With LAK, we obtain for WCu [Pm-3m] a unit cell volume of 28.01 Å³ and a number of formula units Z of 1.
With r2SCAN, we obtain for MgRu4Ga12 [Amm2] a volume of the unit cell (Z = 2) of 570.5 Å³.
With r2SCAN, we obtain for MgRh2IrC [P4/mmm] a unit cell volume (Z = 1) of 66.20 Å³.
With r2SCAN, we obtain for Ti3PdC2 [P63/mmc] a unit cell volume (12 atoms) of 145.9 Å³ and a volume per atom of 12.16 Å³.